Computed values

BeAl15Hf7AsO40 [#1] / r²SCAN0 / conventional cell volume (64 atoms): 693.1 Å³
Cr2ZrTiN4 [Pmm2] / PBEsol / conventional cell volume: 76.47 Å³ / number of formula units Z: 1 / volume per atom: 9.559 Å³
SrCaZr2O6 [I-42m] / SevenNet-l3i5 (machine-learned potential) / conventional cell volume: 279.6 Å³ / number of formula units Z: 2 / volume per atom: 13.98 Å³
Zn2GeSiN4 [#7] / PBEsol / conventional cell volume: 172.6 Å³ / number of formula units Z: 2
Hf2Zr2Al3 [#191] / r²SCAN / conventional cell volume (Z = 1): 135.4 Å³
B33 HfPt / r²SCAN / conventional cell volume (8 atoms): 148.3 Å³ / volume per atom: 18.54 Å³
LaRhNiSnSb [#129] / PBEsol / conventional cell volume (10 atoms): 201.1 Å³
LaRu2Ga3 [#191] / r²SCAN / conventional cell volume (Z = 1): 107.3 Å³
Tl2InPuBr6 [P21/c] / r²SCAN+U / conventional cell volume (Z = 2): 737.0 Å³
Cs2NaBr3 [P-3m1] / PBEsol / conventional cell volume: 233.3 Å³ / number of atoms in the cell: 6
TlAsSe3 [#160] / r²SCAN+rVV10 / conventional cell volume (hexagonal axes): 370.7 Å³ / number of atoms in the cell: 15 / volume per atom: 24.71 Å³
TaPd3 [P63/mmc] / PBEsol / conventional cell volume (8 atoms): 119.7 Å³
Mg2PbHg2Te5 [#160] / PBEsol / conventional cell volume (hexagonal axes, Z = 3): 1084 Å³
Ca2NiCu2 [#63] / r²SCAN / conventional cell volume (20 atoms): 405.0 Å³ / volume per atom: 20.25 Å³
Au2InAlS2Se2 [C2] / r²SCAN / conventional cell volume: 398.9 Å³ / number of formula units Z: 2 / volume per atom: 24.93 Å³
InGaAl2P4 [Pm] / PBE / conventional cell volume (8 atoms): 177.3 Å³
BaSrCuTe3 [#63] / r²SCAN+rVV10 / conventional cell volume: 797.0 Å³ / number of atoms in the cell: 24
CaCO3 (calcium carbonate) [#4] / r²SCAN / conventional cell volume (Z = 2): 118.6 Å³ / volume per atom: 11.86 Å³
BaSrZnTeO6 [F-43m] / r²SCAN / conventional cell volume: 522.3 Å³ / number of formula units Z: 4
Ba2TaO4 [#139] / HSE06 / conventional cell volume (Z = 2): 223.8 Å³
double perovskite barium neodymium niobate / r²SCAN / conventional cell volume: 317.6 Å³ / number of atoms in the cell: 20
Nb3Mo2Ru [#65] / r²SCAN / conventional cell volume (24 atoms): 393.1 Å³ / volume per atom: 16.38 Å³
ScCu3P2 [#164] / r²SCAN+rVV10+SOC / conventional cell volume (Z = 1): 82.39 Å³ / volume per atom: 13.73 Å³
Li2CdSnTe2Se2 [#42] / HISS / conventional cell volume: 927.7 Å³ / number of formula units Z: 4 / volume per atom: 28.99 Å³
KZn5V5O17(SO4) [#1] / r²SCANh / conventional cell volume: 415.8 Å³ / number of atoms in the cell: 33 / volume per atom: 12.60 Å³
TaSi3C2Ge2 [#156] / rev-vdW-DF2 / conventional cell volume (8 atoms): 119.6 Å³ / volume per atom: 14.95 Å³
VNO2F6 [Cmmm] / HSE06+D3(BJ) / conventional cell volume (Z = 2): 264.4 Å³
W2NiB2 [#71] / PBEsol / conventional cell volume (Z = 2): 101.7 Å³ / volume per atom: 10.17 Å³
FeTiO3F [#4] / r²SCAN+U / conventional cell volume: 129.7 Å³ / number of formula units Z: 2
RuNiCu9Al [#156] / PET-OMat-S (machine-learned potential) / conventional cell volume (12 atoms): 145.9 Å³
WO2I2 (tungsten dioxydiiodide) [#62] / r²SCAN+rVV10 / conventional cell volume: 490.2 Å³ / number of atoms in the cell: 20
ScAlNAs [P3m1] / r²SCAN / conventional cell volume (4 atoms): 72.15 Å³ / volume per atom: 18.04 Å³